DFT results

Task: estimate the DFT-r2SCAN result for CaMgTl2 (space group Fm-3m).
Answer: fraction of incident solar radiation absorbed by a flat surface 17 %, plasmonic FOM (−Re ε/Im ε) at 555 nm 3.04, reflectivity R(λ = 555 nm) 84 %, T_vis (daylight, 10 nm thick film) 50 %, difference in reflectivity between polarization directions at a wavelength of 555 nm 0 points and ωp,mid/ωp,max (principal values) 1

Q: What does r²SCAN+rVV10 give for PtTe (space group R-3m)?
A: The fraction of incident solar radiation absorbed by a flat surface is 37 %.

Task: estimate the DFT-r2SCAN result for Ni2BaP2 (space group I4/mmm).
Answer: fraction of incident solar radiation absorbed by a flat surface 47 %, plasmonic FOM (−Re ε/Im ε) at 800 nm 0.60, reflectivity R(λ = 800 nm) 56 %, T_vis (daylight, 10 nm thick film) 53 % and difference in reflectivity between polarization directions at a wavelength of 800 nm 1 points

Q: What does DFT-r2SCAN give for NiSrNa3Ge (space group P-3m1)?
A: The fraction of incident solar radiation absorbed by a flat surface is 25 %, the plasmonic FOM (−Re ε/Im ε) at 633 nm is 1.27, the reflectivity R(λ = 633 nm) is 66 %, the T_vis (daylight, 10 nm thick film) is 63 %, the difference in reflectivity between polarization directions at a wavelength of 633 nm is 9 points and the mean imaginary relative permittivity ε″ due to interband transitions in the 800–2500 nm range is 20.9.

Task: estimate the DFT-r2SCAN result for Mg2Ni3Ge (space group R-3m).
Answer: fraction of incident solar radiation absorbed by a flat surface 37 %, plasmonic FOM (−Re ε/Im ε) at 532 nm 0.40, reflectivity R(λ = 532 nm) 53 %, T_vis (daylight, 10 nm thick film) 32 %, difference in reflectivity between polarization directions at a wavelength of 532 nm 17 points and ωp,mid/ωp,max (principal values) 0.52

Task: estimate the r²SCAN+rVV10 result for Ti5MoAu2 (space group P-4m2).
Answer: fraction of incident solar radiation absorbed by a flat surface 35 %, plasmonic FOM (−Re ε/Im ε) at 633 nm 0.33, reflectivity R(λ = 633 nm) 65 %, T_vis (daylight, 10 nm thick film) 19 %, difference in reflectivity between polarization directions at a wavelength of 633 nm 4 points and mean imaginary relative permittivity ε″ due to interband transitions in the 800–2500 nm range 58.8

Q: What does DFT-r2SCAN give for CaRh2PtB2 (space group Cmmm)?
A: The fraction of incident solar radiation absorbed by a flat surface is 42 %, the plasmonic FOM (−Re ε/Im ε) at 800 nm is 0.07, the reflectivity R(λ = 800 nm) is 57 %, the T_vis (daylight, 10 nm thick film) is 31 % and the difference in reflectivity between polarization directions at a wavelength of 800 nm is 22 points.

Q: What does DFT-r2SCAN give for Cu2BaSb2 (space group P4/nmm)?
A: The fraction of incident solar radiation absorbed by a flat surface is 50 %, the plasmonic FOM (−Re ε/Im ε) at 555 nm is 0.00, the reflectivity R(λ = 555 nm) is 34 %, the T_vis (daylight, 10 nm thick film) is 34 % and the difference in reflectivity between polarization directions at a wavelength of 555 nm is 9 points.

Q: What does DFT-r2SCAN give for L21 ZnNi2Ge?
A: The fraction of incident solar radiation absorbed by a flat surface is 41 %, the plasmonic FOM (−Re ε/Im ε) at 633 nm is 0.00, the reflectivity R(λ = 633 nm) is 36 %, the T_vis (daylight, 10 nm thick film) is 34 %, the difference in reflectivity between polarization directions at a wavelength of 633 nm is 0 points and the ωp,mid/ωp,max (principal values) is 1.

Q: What does DFT-r2SCAN give for MgHgCd (space group I4mm)?
A: The fraction of incident solar radiation absorbed by a flat surface is 19 %, the plasmonic FOM (−Re ε/Im ε) at 300 nm is 3.61, the reflectivity R(λ = 300 nm) is 84 %, the T_vis (daylight, 10 nm thick film) is 13 %, the difference in reflectivity between polarization directions at a wavelength of 300 nm is 1 points and the ωp,mid/ωp,max (principal values) is 1.

Task: estimate the DFT-r2SCAN result for In4Pd (space group Im-3m).
Answer: fraction of incident solar radiation absorbed by a flat surface 16 %, plasmonic FOM (−Re ε/Im ε) at 800 nm 1.21, reflectivity R(λ = 800 nm) 81 % and T_vis (daylight, 10 nm thick film) 29 %

Task: estimate the DFT-r2SCAN result for Tl2HgSr (space group Cmcm).
Answer: fraction of incident solar radiation absorbed by a flat surface 30 %, plasmonic FOM (−Re ε/Im ε) at 532 nm 0.89, reflectivity R(λ = 532 nm) 70 %, T_vis (daylight, 10 nm thick film) 29 % and difference in reflectivity between polarization directions at a wavelength of 532 nm 23 points

Task: estimate the DFT-r2SCAN result for ScCoAg4O4 (space group P2/m).
Answer: fraction of incident solar radiation absorbed by a flat surface 64 %, plasmonic FOM (−Re ε/Im ε) at 633 nm 0.00, reflectivity R(λ = 633 nm) 25 %, T_vis (daylight, 10 nm thick film) 57 %, difference in reflectivity between polarization directions at a wavelength of 633 nm 16 points and ωp,mid/ωp,max (principal values) 0.93

Task: estimate the r²SCAN+rVV10 result for Sn2InSr (space group I4/mcm).
Answer: fraction of incident solar radiation absorbed by a flat surface 32 %, plasmonic FOM (−Re ε/Im ε) at 532 nm 0.61, reflectivity R(λ = 532 nm) 68 %, T_vis (daylight, 10 nm thick film) 17 %, difference in reflectivity between polarization directions at a wavelength of 532 nm 5 points and ωp,mid/ωp,max (principal values) 1

Task: estimate the DFT-r2SCAN result for CaMgAl (space group Imma).
Answer: fraction of incident solar radiation absorbed by a flat surface 30 %, plasmonic FOM (−Re ε/Im ε) at 250 nm 1.08, reflectivity R(λ = 250 nm) 58 %, T_vis (daylight, 10 nm thick film) 33 % and difference in reflectivity between polarization directions at a wavelength of 250 nm 3 points

Task: estimate the DFT-r2SCAN result for Pd2MgLi3Ge2 (space group P3m1).
Answer: fraction of incident solar radiation absorbed by a flat surface 36 %, plasmonic FOM (−Re ε/Im ε) at 633 nm 0.82, reflectivity R(λ = 633 nm) 65 %, T_vis (daylight, 10 nm thick film) 50 %, difference in reflectivity between polarization directions at a wavelength of 633 nm 40 points and ωp,mid/ωp,max (principal values) 1

Q: What does DFT-r2SCAN give for AlGaPt (space group F-43m)?
A: The fraction of incident solar radiation absorbed by a flat surface is 19 %, the plasmonic FOM (−Re ε/Im ε) at 633 nm is 3.46, the reflectivity R(λ = 633 nm) is 88 % and the T_vis (daylight, 10 nm thick film) is 54 %.

Q: What does r²SCAN+rVV10 give for Bi2Pd2Sr (space group P2_1/m)?
A: The fraction of incident solar radiation absorbed by a flat surface is 41 %, the plasmonic FOM (−Re ε/Im ε) at 350 nm is 0.00 and the ωp,mid/ωp,max (principal values) is 0.99.

Task: estimate the DFT-r2SCAN result for SrTaN2 (space group R-3m).
Answer: fraction of incident solar radiation absorbed by a flat surface 53 %, T_vis (daylight, 200 nm thick film) 1 % and ωp,mid/ωp,max (principal values) 1

Task: estimate the DFT-r2SCAN result for Pd2MgY (space group Fm-3m).
Answer: fraction of incident solar radiation absorbed by a flat surface 28 %, plasmonic FOM (−Re ε/Im ε) at 633 nm 0.98, reflectivity R(λ = 633 nm) 58 %, T_vis (daylight, 10 nm thick film) 53 %, difference in reflectivity between polarization directions at a wavelength of 633 nm 0 points and ωp,mid/ωp,max (principal values) 1

Task: estimate the r²SCAN+rVV10 result for AlRuReZr (space group F-43m).
Answer: fraction of incident solar radiation absorbed by a flat surface 42 %, plasmonic FOM (−Re ε/Im ε) at 633 nm 0.00, reflectivity R(λ = 633 nm) 37 %, T_vis (daylight, 10 nm thick film) 28 %, difference in reflectivity between polarization directions at a wavelength of 633 nm 0 points and mean imaginary relative permittivity ε″ due to interband transitions in the 800–2500 nm range 34.5

Task: estimate the DFT-r2SCAN result for AlTi2N (space group P6_3/mmc).
Answer: fraction of incident solar radiation absorbed by a flat surface 47 %, plasmonic FOM (−Re ε/Im ε) at 633 nm 0.00, reflectivity R(λ = 633 nm) 43 %, T_vis (daylight, 10 nm thick film) 25 %, difference in reflectivity between polarization directions at a wavelength of 633 nm 7 points and ωp,mid/ωp,max (principal values) 1

Q: What does DFT-r2SCAN give for Bi2SrLiI (space group P4/nmm)?
A: The fraction of incident solar radiation absorbed by a flat surface is 35 %, the plasmonic FOM (−Re ε/Im ε) at 633 nm is 3.31, the reflectivity R(λ = 633 nm) is 68 % and the T_vis (daylight, 10 nm thick film) is 81 %.

Task: estimate the DFT-r2SCAN result for NbHfP (space group Pnma).
Answer: fraction of incident solar radiation absorbed by a flat surface 44 %, plasmonic FOM (−Re ε/Im ε) at 450 nm 0.01, reflectivity R(λ = 450 nm) 52 % and difference in reflectivity between polarization directions at a wavelength of 450 nm 1 points